Crystal; Space group; Theory; Remark; Result
barium disulfide; C2/c; r²SCAN+SOC; -; undoped conductivity over relaxation time (900 K) 0.00025 ×10¹⁸ per Ω m s
ordered CuAlTe1.5S0.5; C2; r²SCAN+SOC; -; undoped conductivity over relaxation time (900 K) 0.00077 ×10¹⁸ per Ω m s
red copper oxide; Fd-3m; r²SCAN+SOC; The undoped crystal's own electrons and holes change the coefficient by 10 μV/K or more up to 10¹⁸ per cm³ at 900 K, and the second set's often at heavier doping and lower temperature too. Those values hang on the gap, and on giving electrons and holes the same relaxation time. r2SCAN usually makes a gap too narrow. HSE06 gives these bands a gap of 2.55 eV; "undoped conductivity over relaxation time (600 K) 4.5e-05 ×10¹⁸ per Ω m s; undoped conductivity over relaxation time (900 K) 0.0044 ×10¹⁸ per Ω m s"
monoclinic germanium monoarsenide; -; r²SCAN+SOC; The undoped crystal's own electrons and holes change the coefficient by 10 μV/K or more up to 10¹⁹ per cm³ at 900 K, and the second set's often at heavier doping and lower temperature too. Those values hang on the gap, and on giving electrons and holes the same relaxation time. r2SCAN usually makes a gap too narrow. HSE06 gives these bands a gap of 0.93 eV; "undoped conductivity over relaxation time (600 K) 0.0091 ×10¹⁸ per Ω m s; undoped conductivity over relaxation time (900 K) 0.17 ×10¹⁸ per Ω m s"
pavonite (AgBi3S5); -; r²SCAN+SOC; The undoped crystal's own electrons and holes change the coefficient by 10 μV/K or more up to 10¹⁹ per cm³ at 600 K and up to 10²⁰ at 900 K, and the second set's often at heavier doping and lower temperature too. Those values, of which some even have their sign reversed, hang on the gap, and on giving electrons and holes the same relaxation time. r2SCAN usually makes a gap too narrow; "undoped conductivity over relaxation time (best conducting, 300 K) 0.0043 ×10¹⁸ per Ω m s; undoped conductivity over relaxation time (best conducting, 600 K) 0.34 ×10¹⁸ per Ω m s; undoped conductivity over relaxation time (best conducting, 900 K) 1.9 ×10¹⁸ per Ω m s; undoped conductivity over relaxation time (second, 300 K) 0.0019 ×10¹⁸ per Ω m s; undoped conductivity over relaxation time (second, 600 K) 0.15 ×10¹⁸ per Ω m s; undoped conductivity over relaxation time (second, 900 K) 0.91 ×10¹⁸ per Ω m s"
HgGa4As4Se; R3m; r²SCAN+SOC; The undoped crystal's own electrons and holes change the coefficient by 10 μV/K or more up to 10¹⁸ per cm³ at 600 K and up to 10¹⁹ at 900 K, and the second set's often at heavier doping and lower temperature too. Those values, of which some even have their sign reversed, hang on the gap, and on giving electrons and holes the same relaxation time. r2SCAN usually makes a gap too narrow. HSE06 gives these bands a gap of 0.90 eV; "undoped conductivity over relaxation time (a, 300 K) 8.5e-05 ×10¹⁸ per Ω m s; undoped conductivity over relaxation time (a, 600 K) 0.026 ×10¹⁸ per Ω m s; undoped conductivity over relaxation time (a, 900 K) 0.22 ×10¹⁸ per Ω m s; undoped conductivity over relaxation time (c, 300 K) 6.6e-05 ×10¹⁸ per Ω m s; undoped conductivity over relaxation time (c, 600 K) 0.022 ×10¹⁸ per Ω m s; undoped conductivity over relaxation time (c, 900 K) 0.19 ×10¹⁸ per Ω m s"
SrSe2; I4/mcm; HSE06+SOC; -; undoped conductivity over relaxation time (900 K) 0.0013 ×10¹⁸ per Ω m s
BaIrP; P213; r²SCAN+SOC; The undoped crystal's own electrons and holes change the coefficient by 10 μV/K or more up to 10²¹ per cm³ at 300 K, up to 10²¹ at 600 K and up to 10²¹ at 900 K, and the second set's often at heavier doping and lower temperature too. Those values, of which some even have their sign reversed, hang on the overlap, and on giving electrons and holes the same relaxation time. r2SCAN can close a real gap. HSE06 gives these bands no gap; "undoped conductivity over relaxation time (300 K) 98 ×10¹⁸ per Ω m s; undoped conductivity over relaxation time (600 K) 99 ×10¹⁸ per Ω m s; undoped conductivity over relaxation time (900 K) 100 ×10¹⁸ per Ω m s"
Ba4O3; P-43m; r²SCAN+SOC; The undoped crystal's own electrons and holes change the coefficient by 10 μV/K or more up to 10¹⁸ per cm³ at 300 K, up to 10¹⁹ at 600 K and up to 10²⁰ at 900 K, and the second set's often at heavier doping and lower temperature too. Those values, of which some even have their sign reversed, hang on the gap, and on giving electrons and holes the same relaxation time. r2SCAN usually makes a gap too narrow. HSE06 gives these bands a gap of 0.46 eV; "undoped conductivity over relaxation time (300 K) 0.013 ×10¹⁸ per Ω m s; undoped conductivity over relaxation time (600 K) 0.76 ×10¹⁸ per Ω m s; undoped conductivity over relaxation time (900 K) 3.6 ×10¹⁸ per Ω m s"
ordered Cd0.5Zn0.5Se0.5S0.5; R3m; r²SCAN+SOC; The undoped crystal's own electrons and holes change the coefficient by 10 μV/K or more up to 10¹⁸ per cm³ at 900 K, and the second set's often at heavier doping and lower temperature too. Those values hang on the gap, and on giving electrons and holes the same relaxation time. r2SCAN usually makes a gap too narrow. HSE06 gives these bands a gap of 1.49 eV; "undoped conductivity over relaxation time (a, 600 K) 0.00023 ×10¹⁸ per Ω m s; undoped conductivity over relaxation time (a, 900 K) 0.011 ×10¹⁸ per Ω m s; undoped conductivity over relaxation time (c, 600 K) 0.00017 ×10¹⁸ per Ω m s; undoped conductivity over relaxation time (c, 900 K) 0.0086 ×10¹⁸ per Ω m s"
HT-TiPtGe; -; r²SCAN+SOC; The undoped crystal's own electrons and holes change the coefficient by 10 μV/K or more up to 10²⁰ per cm³ at 300 K, up to 10²¹ at 600 K and up to 10²¹ at 900 K, and the second set's often at heavier doping and lower temperature too. Those values hang on the overlap, and on giving electrons and holes the same relaxation time. HSE06 gives these bands no gap; "undoped conductivity over relaxation time (a, 300 K) 11 ×10¹⁸ per Ω m s; undoped conductivity over relaxation time (a, 600 K) 16 ×10¹⁸ per Ω m s; undoped conductivity over relaxation time (a, 900 K) 21 ×10¹⁸ per Ω m s; undoped conductivity over relaxation time (b, 300 K) 15 ×10¹⁸ per Ω m s; undoped conductivity over relaxation time (b, 600 K) 25 ×10¹⁸ per Ω m s; undoped conductivity over relaxation time (b, 900 K) 35 ×10¹⁸ per Ω m s"
BaSrGaGeN; P21/m; HSE06+SOC; -; "undoped conductivity over relaxation time (300 K) 0.0028 ×10¹⁸ per Ω m s; undoped conductivity over relaxation time (600 K) 0.27 ×10¹⁸ per Ω m s; undoped conductivity over relaxation time (900 K) 1.5 ×10¹⁸ per Ω m s"
RhGa3; P42/mnm; r²SCAN+SOC; The undoped crystal's own electrons and holes change the coefficient by 10 μV/K or more up to 10²¹ per cm³ at 300 K, up to 10²¹ at 600 K and up to 10²¹ at 900 K, and the second set's often at heavier doping and lower temperature too. Those values, of which some even have their sign reversed, hang on the overlap, and on giving electrons and holes the same relaxation time. HSE06 gives these bands no gap; "undoped conductivity over relaxation time (300 K) 65 ×10¹⁸ per Ω m s; undoped conductivity over relaxation time (600 K) 71 ×10¹⁸ per Ω m s; undoped conductivity over relaxation time (900 K) 77 ×10¹⁸ per Ω m s"
CdGaSbSe; R3m; HSE06+SOC; -; "undoped conductivity over relaxation time (600 K) 0.0014 ×10¹⁸ per Ω m s; undoped conductivity over relaxation time (900 K) 0.029 ×10¹⁸ per Ω m s"
ordered ZnSnSb0.5As1.5; C2; r²SCAN+SOC; The undoped crystal's own electrons and holes change the coefficient by 10 μV/K or more up to 10¹⁸ per cm³ at 300 K, up to 10¹⁹ at 600 K and up to 10¹⁹ at 900 K, and the second set's often at heavier doping and lower temperature too. Those values, of which some even have their sign reversed, hang on the gap, and on giving electrons and holes the same relaxation time. r2SCAN usually makes a gap too narrow. HSE06 gives these bands a gap of 0.46 eV; "undoped conductivity over relaxation time (third, 300 K) 0.072 ×10¹⁸ per Ω m s; undoped conductivity over relaxation time (third, 600 K) 0.40 ×10¹⁸ per Ω m s; undoped conductivity over relaxation time (third, 900 K) 0.99 ×10¹⁸ per Ω m s"
ThSiSe; I4/mmm; HSE06+SOC; -; "undoped conductivity over relaxation time (a, 600 K) 280 ×10¹⁸ per Ω m s; undoped conductivity over relaxation time (a, 900 K) 330 ×10¹⁸ per Ω m s"